Nb2Pt3 (110) surface (space group Immm) by r²SCAN → surface energy per unit area 2.1 J/m2
LaCeH4 (space group P4/mmm) by r²SCAN → V_zz(La) -1.17 ×10²¹ V/m², lanthanum electric field gradient (EFG) asymmetry parameter 0.08, abs(C_Q) for La 5.81 MHz, highest ν_NQR(La) 1.24 MHz, V_zz(H) 0.03 ×10²¹ V/m²
ordered inverse spinel MgGa2O4 (001) surface (space group P4122) by r²SCAN (remark: may be polar) → surface energy per unit area 2.2 J/m2
TiV3O8 (space group Cc) by r2SCAN+U and HSE06 → highest thickness-shear piezoelectric coupling K² 0.7 %, largest thin-film piezoelectric coefficient e_31,f 0.51 C/m2, maximum energy harvesting figure of merit 1.5 GPa
LiNbO3-type MgTiO3, at 600 K by r²SCAN → cubic anharmonic force as a percentage of the harmonic force at classical thermal displacements 21, % of heat-carrying phonon scattering from 4ph processes 8, percentage of lattice thermal conductivity from wave-like tunnelling 14
GeP2S6 (space group R3) by HSE06 → calculated band gap E_g 1.8 eV
CsKHg2Sb2 (space group P-3m1) by r2SCAN+rVV10 → Im ε_inter at ħω = 3 eV 12, Im ε_inter at ħω = 5 eV 3.0
Ag2O3 (space group Fdd2), Tm on Ag's site by DD-RSH-CAM (remark: 4f levels left out) → (+2/+1) level relative to the valence band maximum 1.03 eV, (+2/+1) level's depth below the conduction band minimum 0.91 eV, (+1/0) level relative to the valence band maximum 1.40 eV, (+1/0) level's depth below the conduction band minimum 0.54 eV